With r²SCAN, we obtain for orthorhombic LiMg₃Ga₃ (space group Cmcm, no. 63) a shear modulus of 22 GPa and a Young's modulus of 58 GPa.

Calculations on Sc4IrPt2 (space group R-3m) with r²SCAN yield a shear modulus of 57.5 GPa, a Young's modulus of 150 GPa, a Poisson ratio of 0.30, a density of 9.42 g/cm³, a hydrostatic bulk modulus of 126 GPa and a universal anisotropy index of 0.31.

With r2SCAN+rVV10, we obtain for La3AgSnS7 (space group P63) a shear modulus of 32 GPa and a Young's modulus of 82 GPa.

With r²SCAN, we obtain for tetragonal HfZrPd (space group P4/mmm, no. 123) a shear modulus of 55.0 GPa, a Young's modulus of 145 GPa, a Poisson ratio of 0.32, a density of 10.6 g/cm³, a hydrostatic bulk modulus of 136 GPa and a universal anisotropy index of 0.55.

Calculations on hexagonal Y₃InN (space group P6₃/mmc, no. 194) with r²SCAN yield a shear modulus of 47.2 GPa, a Young's modulus of 116 GPa, a Poisson ratio of 0.23, a density of 5.71 g/cm³, a hydrostatic bulk modulus of 71.6 GPa and a universal anisotropy index of 0.66.

Calculations on monoclinic CrVS₃ (space group P2₁/m, no. 11) with r²SCAN yield a shear modulus of 45.7 GPa, a Young's modulus of 113 GPa, a Poisson ratio of 0.23, a density of 3.79 g/cm³, a hydrostatic bulk modulus of 68.9 GPa and a universal anisotropy index of 0.54.

Calculations on tetragonal YTi₂Rh₃ (space group P4/mmm, no. 123) with r²SCAN yield a shear modulus of 54.8 GPa, a Young's modulus of 148 GPa, a Poisson ratio of 0.35, a density of 8.29 g/cm³, a hydrostatic bulk modulus of 160 GPa and a universal anisotropy index of 0.23.

With r²SCAN, we obtain for monoclinic Mg₂PtAu₆ (space group C2/m, no. 12) a shear modulus of 35.2 GPa, a Young's modulus of 97.2 GPa, a Poisson ratio of 0.38, a density of 15.5 g/cm³, a hydrostatic bulk modulus of 137 GPa and a universal anisotropy index of 0.80.

Calculations on tetragonal Dy₁₁In₆Si₄ (space group I4/mmm, no. 139) with r²SCAN yield a shear modulus of 44.9 GPa, a Young's modulus of 111 GPa, a Poisson ratio of 0.24, a density of 8.13 g/cm³, a hydrostatic bulk modulus of 71.6 GPa and a universal anisotropy index of 0.06.

Calculations on orthorhombic Mg₃Ga₉Al₂ (space group Immm, no. 71) with r²SCAN yield a shear modulus of 17.6 GPa, a Young's modulus of 48.1 GPa, a Poisson ratio of 0.37, a density of 4.92 g/cm³, a hydrostatic bulk modulus of 61.7 GPa and a universal anisotropy index of 0.69.

With r²SCAN, we obtain for hexagonal Y₅Ru₁₉P₁₂ (space group P6̄2m, no. 189) a shear modulus of 95.0 GPa, a Young's modulus of 249 GPa, a Poisson ratio of 0.31, a density of 8.54 g/cm³, a hydrostatic bulk modulus of 222 GPa and a universal anisotropy index of 0.27.

Calculations on BaIr2Si9 (space group C2/c) with r²SCAN yield a shear modulus of 86.5 GPa, a Young's modulus of 213 GPa, a Poisson ratio of 0.23, a density of 6.17 g/cm³, a hydrostatic bulk modulus of 131 GPa and a universal anisotropy index of 0.05.

Calculations on tetragonal AgCuHgGeSe₄ (space group I4̄, no. 82) with r2SCAN+rVV10 yield a shear modulus of 17.3 GPa, a Young's modulus of 47.3 GPa, a Poisson ratio of 0.37, a density of 6.47 g/cm³, a hydrostatic bulk modulus of 60.4 GPa and a universal anisotropy index of 0.98.

With r²SCAN, we obtain for Na3B3Te2O12 (space group Ia-3d) a shear modulus of 120 GPa and a Young's modulus of 295 GPa.

Calculations on orthorhombic Zn₂BeO₃ (space group Imm2, no. 44) with r2SCAN+rVV10 yield a shear modulus of 64 GPa and a Young's modulus of 172 GPa.

Calculations on rhombohedral Sr₂Ca(PO₄)₂ (space group R3̄m, no. 166) with r²SCAN yield a shear modulus of 50.9 GPa, a Young's modulus of 131 GPa, a Poisson ratio of 0.28, a density of 4.18 g/cm³, a hydrostatic bulk modulus of 101 GPa and a universal anisotropy index of 0.26.